Q: What does r²SCAN give for ScCoAs (Pnma)?
A: The mean Bader effective charge QB of Sc is 1.54 e, the mean Bader effective charge QB of Co is -0.28 e and the mean Bader effective charge QB of As is -1.26 e.

Q: What does r²SCAN give for RhCu3 (Cmmm)?
A: The mean Bader effective charge QB of Rh is -0.34 e and the mean Bader effective charge QB of Cu is 0.11 e.

Task: estimate the r2SCAN+rVV10 result for cubic Rb2SnCl6 (Fm-3m, cubic).
Answer: root-mean-square displacement of Rb along one axis at 298 K 0.173 Å, root-mean-square displacement of Sn along one axis at 298 K 0.124 Å and root-mean-square displacement of Cl along one axis at 298 K 0.166 Å

Q: What does PBEsol+DMFT at 600 K with a fixed double counting, paramagnetic give for Sm2Mn2Fe15 (R-3m) (remark: 4f levels left out; 4f moments left out)?
A: The DMFT spectral gap in the paramagnetic state is 0.0 eV, the largest DMFT instantaneous on-site magnetic moment (z component) is 3.52 μ_B and the maximum single-axis long-lived local moment of the paramagnetic phase from DMFT is 3.28 μ_B.

Task: estimate the r²SCAN result for the (111) facet of orthorhombic MnSnSb (Fmmm, orthorhombic) (outermost layer Sn, subsurface Mn).
Answer: specific surface energy 0.5 J/m^2

Q: What does GGA-PBEsol give for a thin film exposing the (100) face of CeCoGe3 (slab thickness of about 11 Å)?
A: The electron work function is 4.1 eV.

Task: estimate the LDA result for hexagonal CdPbSSe (P-6m2, hexagonal).
Answer: lowest zone-centre optic mode frequency (negative when imaginary) 32.37 cm-1

Q: What does r²SCAN give for the (114) facet of tetragonal Ti4WIr3 (I4/mmm, tetragonal)?
A: The electron work function is 4.6 eV.

Task: estimate the r2SCANh result for rhombohedral PbNb2O6 (R3m) (remark: without LO-TO splitting).
Answer: top zone-centre optical mode 937 cm-1

Q: What does r2SCAN+rVV10 with HSE06 band edges give for monoclinic TiSnO3 (P2_1/m, monoclinic)?
A: The p-type pinning energy E_pin(p) − E_VBM is 0.52 eV and the EC − EF at the n-type dopability limit is 0.96 eV.

Task: estimate the r2SCAN with HSE06 band edges result for a substitutional fluorine impurity at the oxygen site in monoclinic Sr2GeO4 (P2_1/c, monoclinic) (Wyck. 4e, frac. coords [0.14, 0.17, 0.14]).
Answer: emission FWHM at room temperature for hole capture in charge state -1 0.73 eV

Task: estimate the r2SCAN+rVV10 result for Y4BiPSe2 (P2/m).
Answer: Y 4d PDOS at EF (states/eV/Y atom) 0.62, Bi 6s PDOS at EF (states/eV/Bi atom) 0.003, Bi 6p PDOS at EF (states/eV/Bi atom) 0.13, P 3p PDOS at EF (states/eV/P atom) 0.068 and Se 4p PDOS at EF (states/eV/Se atom) 0.074

Q: What does r²SCAN give for tetragonal PrRu2Si2 (I4/mmm, tetragonal)?
A: The atomic volume is 18 Å³ per atom.

Q: What does GGA-PBEsol give for orthorhombic Ti3B4 (Immm, orthorhombic)?
A: The ΔHf is -1.0 eV per atom.

Q: What does r²SCAN give for orthorhombic K2LiGaAs2 (Cmce, orthorhombic)?
A: The magnitude of the Ga quadrupole coupling constant is 2.55 MHz and the highest NQR transition frequency for Ga is 1.46 MHz.

Task: estimate the the study of a defect (r2SCAN+rVV10, along one configuration coordinate) result for a substitutional vanadium impurity at the silicon site in orthorhombic Ag2SiSe3 (Cmc2_1, orthorhombic).
Answer: defect emission linewidth (FWHM) at room temperature 0.24 eV and Huang–Rhys parameter S of the defect center 6.7